At the MACE-MPA-0 (machine-learned potential) level, Ni2TaLaGe2 (#164) shows a lowest zone-centre optic mode frequency (negative when imaginary) of 90.85 cm-1.
At the r2SCAN level, Al7Mn5Y (#8) shows an elastic modulus c11 of 194 GPa, an elastic modulus c12 of 25.0 GPa, an elastic modulus c13 of 52.6 GPa, an elastic modulus c22 of 209 GPa, an elastic modulus c23 of 30.9 GPa and an elastic modulus c33 of 173 GPa.